DFT results

Within r2SCAN, a CaGe2Pt2(0 0 1) slab (P4/nmm) (outermost layer Ca, subsurface Pt and, on the other side, outermost layer Ge, subsurface 2 Pt) is found to have a surface energy γ̄ (mean of top and bottom surfaces) of 1.13 J m-2 and an average of the principal surface stresses (mean of both faces, tension positive) of -0.3 N/m.
Within r2SCAN, a CHf4N3(2 1 0) slab (Pm-3m) (outermost layer Hf2N2, subsurface Hf2CN and, on the other side, outermost layer Hf2CN, subsurface Hf2N2) is found to have a surface energy γ̄ (mean of top and bottom surfaces) of 2.53 J m-2 and an average of the principal surface stresses (mean of both faces, tension positive) of 2.3 N/m.